CoPdSb2 (space group P-3m1), (10-10) surface, 6.8 Å film by PBEsol+DMFT => Sommerfeld coefficient γ 11.220 mJ/(mol K²)
BaSr5Zn6 (space group Cmmm) by r2SCAN => energy above the convex hull 42 meV/atom, cohesive energy of the solid 1.81 eV per atom, DOS at the Fermi level 0.65 per eV per atom, unenhanced Sommerfeld coefficient γ 18.4 mJ/(mol K²), crystallographic density Dx 4.45 g/cm3
cubic Mn3NaCs4Br12 (space group Im-3m) by r²SCAN+U+rVV10 => energy above the convex hull 18 meV/atom, DOS at the Fermi level 0.26 per eV per atom, unenhanced Sommerfeld coefficient γ 12.4 mJ/(mol K²), crystallographic density Dx 4.44 g/cm3
monoclinic Ir8Rh2Mn (space group C2/m) by r2SCAN => energy above the convex hull 19 meV/atom, cohesive energy of the solid 6.56 eV per atom, DOS at the Fermi level 0.92 per eV per atom, unenhanced Sommerfeld coefficient γ 23.8 mJ/(mol K²), crystallographic density Dx 19.37 g/cm3, formation energy E_f calculated with spin–orbit coupling (SOC) -0.100 eV per atom
Pb2SbBr (space group R-3m) by r²SCAN+rVV10 => energy above the convex hull 0.0 meV/atom, cohesive energy of the solid 3.05 eV per atom, DOS at the Fermi level 0.002 per eV per atom, unenhanced Sommerfeld coefficient γ 0.020 mJ/(mol K²), crystallographic density Dx 7.74 g/cm3, formation energy E_f calculated with spin–orbit coupling (SOC) -0.372 eV per atom
FeGe2 (space group I4/mcm), +4.5% shear strain between [110] and [001] by PBEsol+DMFT => Sommerfeld coefficient γ 26.508 mJ/(mol K²)
orthorhombic YOF (space group Pnma) by r2SCAN => molar heat capacity at constant volume at 50 K 8.4 J/(mol K), molar heat capacity at constant volume at 100 K 26.7 J/(mol K), molar heat capacity at constant volume at 200 K 51.3 J/(mol K), molar heat capacity at constant volume at 298 K 61.8 J/(mol K), molar heat capacity at constant volume at 600 K 71.1 J/(mol K), molar heat capacity at constant volume at 1000 K 73.5 J/(mol K)
orthorhombic Mo2Hf2C3N (space group Pmmm) by PBEsol+DMFT => Sommerfeld coefficient γ 10.752 mJ/(mol K²)
D022 Al3Nb (space group I4/mmm) by PBEsol+DMFT => Sommerfeld coefficient γ 1.716 mJ/(mol K²)
tetragonal Al4Ga3MgLa2 (space group P-4m2) by r2SCAN => energy above the convex hull 47 meV/atom, cohesive energy of the solid 3.71 eV per atom, DOS at the Fermi level 0.58 per eV per atom, unenhanced Sommerfeld coefficient γ 13.7 mJ/(mol K²), crystallographic density Dx 4.87 g/cm3
orthorhombic SnBeAsP (space group I212121) by r2SCAN => 50 K vibrational entropy 9.6 J/(mol K), 100 K vibrational entropy 30.8 J/(mol K), 200 K vibrational entropy 71.2 J/(mol K), 298 K vibrational entropy 102.4 J/(mol K), 600 K vibrational entropy 166.0 J/(mol K), 1000 K vibrational entropy 215.2 J/(mol K)
tetragonal TiHoSi (space group P4/nmm) by r2SCAN => molar heat capacity at constant volume at 50 K 18.0 J/(mol K), molar heat capacity at constant volume at 100 K 41.7 J/(mol K), molar heat capacity at constant volume at 200 K 62.7 J/(mol K), molar heat capacity at constant volume at 298 K 68.7 J/(mol K), molar heat capacity at constant volume at 600 K 73.2 J/(mol K), molar heat capacity at constant volume at 1000 K 74.4 J/(mol K)
CrCo4 (space group I4/m) by PBEsol+DMFT => Sommerfeld coefficient γ 57.80 mJ/(mol K²)
tetragonal Bi4ZrHf (space group I422) by r²SCAN+rVV10 => energy above the convex hull 3 meV/atom, cohesive energy of the solid 4.11 eV per atom, DOS at the Fermi level 0.23 per eV per atom, unenhanced Sommerfeld coefficient γ 3.24 mJ/(mol K²), crystallographic density Dx 11.73 g/cm3, formation energy E_f calculated with spin–orbit coupling (SOC) -0.259 eV per atom
monoclinic VZrHf2N2 (space group Pm), in the unit cell of Hf2TiVN2 by PBEsol+DMFT => Sommerfeld coefficient γ 6.216 mJ/(mol K²)
orthorhombic Zn2HgO3 (space group Fdd2) by r2SCAN => energy above the convex hull 82 meV/atom, cohesive energy of the solid 3.13 eV per atom, DOS at the Fermi level 0.005 per eV per atom, unenhanced Sommerfeld coefficient γ 0.072 mJ/(mol K²), crystallographic density Dx 7.81 g/cm3, formation energy E_f calculated with spin–orbit coupling (SOC) -1.142 eV per atom